Calculated properties

orthorhombic ScPb [Cmcm, orthorhombic] / HISS / volume of the unit cell (8 atoms): 199.7 Å³
AuCu3-type ScGa<sub>3</sub> / DFT-PBEsol / volume of the unit cell: 66.22 Å³ / number of atoms in the cell: 4 / volume per atom: 16.55 Å³
orthorhombic LaAl<sub>2</sub>SnSi [Cmcm, orthorhombic] / DFT-PBEsol / volume of the unit cell: 432.1 Å³ / number of formula units Z: 4
tetragonal SrGa<sub>2</sub>S<sub>4</sub> [I422, tetragonal] / SCAN / volume of the unit cell (Z = 2): 331.4 Å³
orthorhombic ordered Cd<sub>0.5</sub>Hg<sub>0.5</sub>Se<sub>0.25</sub>Te<sub>0.75</sub> [Pmm2, orthorhombic] / PBE0 / volume of the unit cell: 269.1 Å³ / number of atoms in the cell: 8 / volume per atom: 33.64 Å³
V3(PO4)2 [P-1] / r²SCAN+U / volume of the unit cell: 597.0 Å³ / number of formula units Z: 4 / volume per atom: 11.48 Å³
BaCaZn [P4/nmm] / r²SCAN+rVV10 / volume of the unit cell: 212.1 Å³ / number of formula units Z: 2
K2AgAuCl5F [Fmm2] / hybrid DFT (HSE06) / volume of the unit cell: 1103 Å³ / number of formula units Z: 4